Calculated properties

- ordered Mg<sub>0.5</sub>Hg<sub>0.5</sub>Se (R3m): r2SCAN+rVV10 and r2SCAN highest electromechanical coupling k² in the thickness-shear mode 4.2 %, largest thin-film piezoelectric coefficient e<sub>31</sub>,f 0.42 C/m2, maximum harvesting FOM (e<sub>31</sub>,f)²/(ε_0ε_r) 1.5 GPa
- a-C<sub>74</sub>H<sub>26</sub> (at.%, 1.792 g/cc): r2SCAN+rVV10 (remark: a learned potential made the glass) pressure in the simulation cell 0.2 GPa
- RbCO3 (C2/c): DFT-r2SCAN 4p orbital population per Rb atom (occupied states) 6.0, VBM-referenced center of mass of the occupied Rb 4p partial DOS -8.33 eV, 2p orbital population per C atom (occupied states) 1.4, VBM-referenced center of mass of the occupied C 2p partial DOS -5.32 eV, 2p orbital population per O atom (occupied states) 4.6, VBM-referenced center of mass of the occupied O 2p partial DOS -2.76 eV
- C<sub>12</sub>H<sub>30</sub>IKN<sub>6</sub>O<sub>6</sub> (R-3): r2SCAN+rVV10 calculated E<sub>g</sub> (direct) 4.11 eV, calculated band gap including spin-orbit coupling 3.84 eV
- Ti<sub>3</sub>Mn<sub>5</sub>Ca<sub>7</sub>SrO<sub>23</sub> (P1): r2SCAN+U enthalpy of formation -2.89 eV atom⁻¹
- Ni<sub>9</sub>VGe<sub>2</sub> (P4/mmm): DFT-r2SCAN EFG tensor eigenvalue V<sub>zz</sub> for V 1.46 ×10²¹ V/m², electric field gradient asymmetry η at the vanadium nucleus 0.00, magnitude of the V quadrupole coupling constant 1.83 MHz, highest V NQR frequency 0.392 MHz, EFG tensor eigenvalue V<sub>zz</sub> for Ge 0.75 ×10²¹ V/m², electric field gradient asymmetry η at the germanium nucleus 0.00
- AlMnZr<sub>2</sub> (P4/mmm): DFT-r2SCAN electronic density of states at the Fermi level N(E<sub>F</sub>) 0.55 per eV per atom
- Al<sub>2</sub>V<sub>3</sub>TiC<sub>2</sub> (P3m1): DFT-r2SCAN Re(ε) at 633 nm 6.0, ε<sub>2</sub> at 633 nm 16
- SnZnCu<sub>2</sub>Te<sub>3</sub>Se (Cm), absolute temperature 300 K: r2SCAN+rVV10 frequency below which phonons contribute 50% of κ<sub>L</sub> 32 cm⁻¹, frequency below which phonons contribute 90% of κ<sub>L</sub> 70 cm⁻¹
- Hf3ZrZn4 (P4/mmm): DFT-r2SCAN electronic density of states at the Fermi level N(E<sub>F</sub>) 0.20 per eV per atom
- Sb<sub>2</sub>S<sub>2</sub>Se (R-3m): SCAN+rVV10 electron effective mass 0.19 m_e
- O3-sodium cobalt oxide (R-3m): r2SCAN+U elastic modulus c<sub>11</sub> 369 GPa, elastic modulus c<sub>12</sub> 87.9 GPa, elastic modulus c<sub>13</sub> 74.6 GPa, elastic modulus c<sub>33</sub> 249 GPa, elastic modulus c<sub>44</sub> 86.2 GPa, elastic modulus c<sub>14</sub> 28.0 GPa
- zeta-divanadium pentoxide (C2/m): DFT-r2SCAN mean Bader atomic volume of vanadium 6.7 Å^3, mean Bader atomic volume of oxygen 14.3 Å^3
- RbCoInCl6 (C2): r2SCAN+U+rVV10 energy above hull (E<sub>hull</sub>) 21 meV atom⁻¹, density 3.02 g/cm^3
- Ga<sub>8</sub>InAg<sub>6</sub> (R-3), Ga<sub>Ag</sub><sup>×</sup> defect, supercell size: 30 atoms: DFT-HSE06 electronic density of states near the Fermi level (within about 0.4 eV) 0.248 states/eV per atom
- thallic iodate (Tl(IO<sub>3</sub>)<sub>3</sub>) (R-3): r2SCAN+rVV10 Tl phonon band center 103 cm⁻¹, I phonon band center 189 cm⁻¹, O phonon band center 405 cm⁻¹
- C<sub>22</sub>H<sub>28</sub>Cd<sub>2</sub>Cl<sub>2</sub>N<sub>4</sub>O<sub>6</sub> (P-1): r2SCAN+rVV10 mean net atomic charge of N from Bader analysis -1.34 e, mean net atomic charge of H from Bader analysis 0.13 e, mean net atomic charge of Cd from Bader analysis 1.30 e, mean net atomic charge of C from Bader analysis 0.36 e, mean net atomic charge of O from Bader analysis -1.24 e, mean net atomic charge of Cl from Bader analysis -0.67 e
- UO2(O2)·4H2O (C2/c): r2SCAN+rVV10 elastic modulus c<sub>11</sub> 60.0 GPa, elastic modulus c<sub>12</sub> 20.0 GPa, elastic modulus c<sub>13</sub> 21.2 GPa, elastic modulus c<sub>22</sub> 29.9 GPa, elastic modulus c<sub>23</sub> 19.0 GPa, elastic modulus c<sub>33</sub> 80.2 GPa
- ZrCs<sub>2</sub>As<sub>2</sub>O<sub>6</sub> (P-3m1): DFT-r2SCAN EFG tensor eigenvalue V<sub>zz</sub> for Cs -7.21 ×10²¹ V/m², electric field gradient asymmetry η at the cesium nucleus 0.00, magnitude of the Cs quadrupole coupling constant 0.598 MHz, highest Cs NQR frequency 0.128 MHz, EFG tensor eigenvalue V<sub>zz</sub> for Zr 0.65 ×10²¹ V/m², electric field gradient asymmetry η at the zirconium nucleus 0.00
- C<sub>14</sub>H<sub>20</sub>Cl<sub>2</sub>N<sub>2</sub>Na<sub>2</sub>O<sub>7</sub>S<sub>2</sub> (C2): DFT-r2SCAN refractive index n<sub>b</sub> (E ∥ b) 1.604, refractive index n for polarisation along θ = 39° from z, φ = 180° from x 1.641, refractive index n for polarisation along θ = 51° from z, φ = 0° from x 1.705
- RhBiS (P2<sub>1</sub>3): phonons at Γ and the response to a field (r2SCAN+rVV10) static relative permittivity supplied to AMSET 31.8, effective POP energy 22 meV
- indium(II) telluride-II, pressurized to 1.5 GPa: HSE12s electronic density of states near the Fermi level (within about 0.2 eV) 0.431 states/eV per atom, mean Fermi velocity ⟨v<sub>F</sub>⟩ 10.58 10⁵ m/s
- SrCrF6 (C2/m), (11-1) surface, ending in 2 F over SrCrF2, from the bulk band edges: DFT-HSE06 E<sub>vac</sub> − E<sub>CBM</sub> 6.88 eV
- 1T-VS2 (P-3m1), at 4.5 GPa: DFT (LDA) electronic density of states near the Fermi level (within about 0.2 eV) 0.645 states/eV per atom, mean Fermi velocity ⟨v<sub>F</sub>⟩ 3.647 10⁵ m/s